Computed values

cubic Pt (111) deposited on tetragonal GdVO4 (100) by r2SCAN+rVV10 -> closest atomic contact across the interface 2.04 Å, interface dipole 0.609 eV
rhombohedral Sb (0001) deposited on tetragonal CaWO4 (001) by r2SCAN+rVV10 -> closest atomic contact across the interface 3.17 Å, interface dipole -0.187 eV
hexagonal Nd (0001) deposited on GaSe (0001) (P63/mmc) by r2SCAN+rVV10 -> closest atomic contact across the interface 3.05 Å, interface dipole -0.804 eV
trigonal Sc2C (0001) deposited on orthorhombic MgNb2O6 (100) by r2SCAN+rVV10 -> closest atomic contact across the interface 1.95 Å, interface dipole 1.88 eV
hexagonal Pd2Ge (10-10) deposited on tetragonal CuAlS2 (101) by r2SCAN+rVV10 -> closest atomic contact across the interface 2.40 Å
Fm-3m HfN(100) on P63/mmc MoTe2(0001) by r2SCAN+rVV10 -> closest atomic contact across the interface 3.08 Å, interface dipole -2.00 eV
hexagonal TaB2 (0001) deposited on hexagonal AlN (11-20), coincidence cell 3 by r2SCAN+rVV10 -> closest atomic contact across the interface 2.21 Å, interface dipole 1.52 eV
tetragonal La2BiO2 (103) deposited on cubic InSb (110) by r2SCAN+rVV10 -> closest atomic contact across the interface 2.22 Å, interface dipole -0.47 eV
Fm-3m Pt(110) on P2/c GdTaO4(001) by r2SCAN+rVV10 -> closest atomic contact across the interface 2.03 Å, interface dipole 0.491 eV
orthorhombic V2B3 (010) deposited on cubic NaH (100) by r2SCAN+rVV10 -> closest atomic contact across the interface 1.82 Å, interface dipole 2.68 eV
hexagonal ScB2 (10-11) deposited on cubic RbI (110) by r2SCAN+rVV10 -> closest atomic contact across the interface 2.95 Å, interface dipole 1.31 eV
rhombohedral SrSn2As2 (0001) deposited on cubic MgO (100) by r2SCAN+rVV10 -> closest atomic contact across the interface 3.44 Å, interface dipole 0.229 eV
hexagonal Ti (0001) deposited on orthorhombic AgCuS (001) by r2SCAN+rVV10 -> closest atomic contact across the interface 2.35 Å, interface dipole -0.12 eV
cubic LaBi (100) deposited on trigonal Si3N4 (10-10) by r2SCAN+rVV10 -> closest atomic contact across the interface 2.29 Å, interface dipole -0.47 eV
tetragonal TiAlN2 (001) [rock salt (100)] deposited on cubic PbF2 (111) by r2SCAN+rVV10 -> closest atomic contact across the interface 1.71 Å, interface dipole -0.59 eV
cubic AlAs (100) deposited on orthorhombic PdP2O6 (010) by r2SCAN+rVV10 -> closest atomic contact across the interface 1.76 Å